Simulation summary

Crystal  Symmetry  Method  Result
RuSnSr2O6  C2/m, monoclinic  DFT-PBEsol  volume of the unit cell 253.6 Å³; number of formula units Z 2; volume per atom 12.68 Å³
silicon monotelluride  Pnma, orthorhombic  HSE06+D3  volume of the unit cell (8 atoms) 200.7 Å³; volume per atom 25.09 Å³
Mo3MgTe4I4  R3m, rhombohedral  r2SCAN+rVV10  volume of the unit cell (hexagonal axes, Z = 3) 1061 Å³
CuAgZn  I4mm, tetragonal  DFT-r2SCAN  volume of the unit cell 84.47 Å³; number of formula units Z 2; volume per atom 14.08 Å³
Rb2TeBr4I2  I4/m, tetragonal  DFT (LDA)  volume of the unit cell 590.4 Å³; number of formula units Z 2
Al3Sc2BN6  Cm, monoclinic  DFT-PBEsol  volume of the unit cell (24 atoms) 256.7 Å³
Rb2P3  Fmmm, orthorhombic  DFT-r2SCAN  volume of the unit cell 1286 Å³; number of formula units Z 8; volume per atom 32.16 Å³
ZnMg3La4  Im-3m, cubic  PET-MAD-S 1.6 (machine-learned potential)  volume of the unit cell 485.3 Å³; number of formula units Z 2; volume per atom 30.33 Å³
In3NP2  Pm  DFT-PBEsol  volume of the unit cell (Z = 2) 259.6 Å³
Fe2Mn  Fmmm, orthorhombic  AM05  volume of the unit cell (12 atoms) 128.0 Å³
In2CdGeP4  I-42m, tetragonal  DFT-PBEsol  volume of the unit cell 379.3 Å³; number of formula units Z 2
AuTa4C2P  P-6m2, hexagonal  PET-MAD-S 1.6 (machine-learned potential)  volume of the unit cell 113.2 Å³; number of atoms in the cell 8
Zn6Te5Se  C2/m, monoclinic  r2SCAN+SOC  volume of the unit cell (Z = 2) 547.5 Å³; volume per atom 22.81 Å³
TiNbMnRu  Cmm2  DFT-HSE06  volume of the unit cell (8 atoms) 113.9 Å³
TaCo2Al  P4/mmm  PET-OMat-S (machine-learned potential)  volume of the unit cell (Z = 1) 52.99 Å³; volume per atom 13.25 Å³
ScNaRb2Sb2  P-4m2, tetragonal  DFT-r2SCAN  volume of the unit cell 216.8 Å³; number of formula units Z 1
Ca3SSe2  P-6m2, hexagonal  PBE+D3  volume of the unit cell (Z = 2) 300.6 Å³; volume per atom 25.05 Å³
Cu3CaO4  Cmmm, orthorhombic  r2SCAN+U+rVV10  volume of the unit cell 189.3 Å³; number of formula units Z 2; volume per atom 11.83 Å³
SnGa6Ag  P4/mmm, tetragonal  DFT-PBEsol  volume of the unit cell (Z = 1) 149.6 Å³; volume per atom 18.70 Å³
VCu3O3Te  R3m, rhombohedral  MS-B86bl  volume of the unit cell (hexagonal axes) 417.2 Å³; number of formula units Z 3
InAuSe2  C2, monoclinic  r2SCAN+rVV10  volume of the unit cell 210.2 Å³; number of formula units Z 2
CoMn3Sc2  P6_3/mmc, hexagonal  DFT-PBEsol  volume of the unit cell (12 atoms) 158.0 Å³
InScRb2I2Br4  P-1, triclinic  DFT-r2SCAN  volume of the unit cell 394.8 Å³; number of formula units Z 1
α-titanium(III) oxide  -  PET-OMat-S (machine-learned potential)  volume of the unit cell (hexagonal axes, Z = 6) 317.6 Å³